First-principles data

* Lu2EuTe4 (P2/m, monoclinic): r²SCAN+rVV10 5d orbital population per Eu atom (occupied states) 1.5, 4f orbital population per Eu atom (occupied states) 6.9, centroid of the occupied Eu 4f PDOS (EF = 0) -0.18 eV, 5d orbital population per Lu atom (occupied states) 1.9, 4f orbital population per Lu atom (occupied states) 14, centroid of the occupied Lu 4f PDOS (EF = 0) -5.90 eV
* Nb2HfC2 (Immm, orthorhombic): DFT (r2SCAN) average Bader charge of Hf 1.66 e, average Bader charge of Nb 1.23 e, average Bader charge of C -2.06 e
* Mg3ZrCo8 (R3m): DFT (r2SCAN) average Bader charge of Mg 1.57 e, average Bader charge of Zr 1.42 e, average Bader charge of Co -0.77 e
* Ta2ZnBa3O9 (P-3m1, trigonal), free carriers (electrons): r²SCAN + SOC max. power factor/τ (Seebeck magnitude ≥ 100 μV/K, T = 300 K) 5.3 ×10¹⁰ W/(m K² s)
* TaCrScO7 (P-1, triclinic): r²SCAN+rVV10 calculated direct gap Eg^dir 2.24 eV
* PaNiKTe3 (P21/m, monoclinic): r²SCAN+rVV10 nickel site moment -0.25 μB, protactinium site moment 0.33 μB
* FeYbO4 (I41/amd, tetragonal): hybrid DFT (HSE06) largest magnitude of the magnetisation integrated over one Fe-centred atomic sphere 2.33 μB, largest magnitude of the magnetisation integrated over one Yb-centred atomic sphere 0.99 μB
* PtTiSi2(100) surface (Pmn21, orthorhombic), film thickness 8.0 Å: DFT (r2SCAN) (remark: doubtful: the reference from which the result counts may be unsound) E_surf 1.14 J/m2